Calculated properties

[optB88-vdW] RhIr [R-3m]: cell volume V (hexagonal axes, Z = 3) = 85.91 Å³, volume per atom = 14.32 Å³
[r2SCAN+rVV10] AlInSbAs [R3m]: unit cell volume (hexagonal axes) = 342.5 Å³, number of formula units Z = 3
[PBEsol] SnCu2MgSe4 [Pmn2_1]: volume of the unit cell (Z = 2) = 377.9 Å³
[revTPSS] Au5Hf [P-62m]: volume of the unit cell (Z = 1) = 104.2 Å³